AgCd2AlTe4 (I-4)
functional: HSE06+D3
volume of the conventional unit cell (16 atoms): 500.6 Å³

GeSi2O6 (C2)
functional: GGA-PBE
volume of the conventional unit cell: 240.8 Å³
number of atoms in the cell: 18

Ac2BiI2 (R-3m)
functional: vdW-DF3-opt2
volume of the conventional unit cell (hexagonal axes, Z = 3): 641.2 Å³

copper germanium sulfide (Imm2)
functional: r²SCAN
volume of the conventional unit cell (12 atoms): 219.6 Å³

LaMn4Am3O12 (Pm)
functional: r2SCAN+U
volume of the conventional unit cell: 241.4 Å³
number of formula units Z: 1

SnGeSe4 (C2)
functional: r²SCAN
volume of the conventional unit cell: 364.5 Å³
number of formula units Z: 2
volume per atom: 30.37 Å³

C8H8BrNSe2 (P21)
functional: r2SCAN+D3(BJ)
volume of the conventional unit cell (40 atoms): 508.0 Å³

LiAgIn2Se4 (I-4)
functional: GGA-PBE
volume of the conventional unit cell (16 atoms): 447.9 Å³

eta-TiNi3 (P63/mmc)
functional: BEEF-vdW
volume of the conventional unit cell (Z = 4): 189.9 Å³

Mg2P2Se6 (R-3)
functional: HSE06+D3
volume of the conventional unit cell (hexagonal axes, Z = 3): 672.9 Å³
volume per atom: 22.43 Å³

PuCd3 (Pm-3m)
functional: r²SCAN
remark: not the ground state
volume of the conventional unit cell: 100.4 Å³
number of formula units Z: 1
volume per atom: 25.09 Å³

Cu4PtNi2Al (R-3m)
functional: GGA-PBEsol
volume of the conventional unit cell (hexagonal axes, 24 atoms): 285.1 Å³